DFT results

HSE06 predicts that NiPTe (Pmn21) has a calculated E_g of 0.00 eV.
HSEsol gives TiGe2O6 (P42/mnm) a calculated E_g of 3.27 eV.
SCAN+rVV10 gives W4ReMo3Sn4 (Amm2) a calculated E_g of 0.00 eV.
r2SCAN predicts that the europium rhodium silicide EuRhSi3 (I4mm) has a calculated E_g of 0.00 eV.
HSE06, corrected for spin-orbit coupling gives Rb3Ta2AsS11 (Cc) a calculated E_g of 2.83 eV. Experimentally, it has an optical gap of 2.21 eV (powder, electronic absorption spectroscopy).
HSE06 gives ordered Sr0.75Ca0.25I2 (R-3m) a calculated E_g of 4.50 eV.
PBEsol gives the W-Ir-Pt-Al compound W3IrPtAl3 (P3) a calculated E_g of 0.00 eV.
r2SCAN gives the Pu-In compound PuIn4 (Imma) a calculated E_g of 0.00 eV.
HSE06 predicts that the lithium barium uranium sulfide Li2Ba2US5 (C2/m) has a calculated E_g of 2.27 eV.
HSE06 predicts that C4H6N4O4 (P-1) has a calculated E_g of 2.92 eV.
HSE06 predicts that Hf2ON2 (P1) has a calculated E_g of 3.15 eV.
DD-r²SCANH with spin-orbit coupling predicts that Bi4Ge3O12 (I-43d) (structure from r2SCAN relaxation) has a calculated E_g of 5.43 eV. Experimentally, it has a band gap of 4.1 eV (eulytite, 298 K, approximate).